{"formula": "Ca2FeH6 (calcium iron hydride)", "sg": "#225", "xc": "r2SCAN", "unit cell volume [Å³]": 340.2, "number of formula units Z": 4, "volume per atom [Å³]": 9.450}
{"formula": "Cs2Zr7CCl18", "sg": "#148", "xc": "r2SCAN+rVV10", "unit cell volume (hexagonal axes) [Å³]": 2061, "number of formula units Z": 3}
{"formula": "C15 CaPd2", "sg": "Fd-3m", "xc": "PBEsol", "unit cell volume [Å³]": 440.1, "number of formula units Z": 8}
{"formula": "BaSrLaSc2AlO8", "sg": "Pc", "xc": "r2SCAN", "unit cell volume (28 atoms) [Å³]": 388.9}
{"formula": "Te", "sg": "P3121", "xc": "r2SCAN", "unit cell volume [Å³]": 109.3, "number of atoms in the cell": 3, "volume per atom [Å³]": 36.42}
{"formula": "Si4Sn3Ge", "sg": "#215", "xc": "r2SCAN", "unit cell volume [Å³]": 205.5, "number of atoms in the cell": 8}
{"formula": "K2ZrTe3", "sg": "P21/c", "xc": "r2SCAN+rVV10", "unit cell volume [Å³]": 854.4, "number of atoms in the cell": 24, "volume per atom [Å³]": 35.60}
{"formula": "Rb2Co3S4", "sg": "#69", "xc": "PBEsol", "unit cell volume (Z = 4) [Å³]": 763.5}
{"formula": "Zn2PdNi", "sg": "#123", "xc": "HISS", "unit cell volume [Å³]": 51.75, "number of formula units Z": 1}
{"formula": "SrSnS2", "sg": "#38", "xc": "PET-OMAD-S (machine-learned potential)", "unit cell volume [Å³]": 191.0, "number of atoms in the cell": 8}
{"formula": "Zn2In2S5", "sg": "#160", "xc": "LDA", "unit cell volume (hexagonal axes) [Å³]": 564.0, "number of atoms in the cell": 27}
{"formula": "Zr4AlN3", "sg": "Pm-3m", "xc": "PBEsol", "unit cell volume (8 atoms) [Å³]": 110.2, "volume per atom [Å³]": 13.78}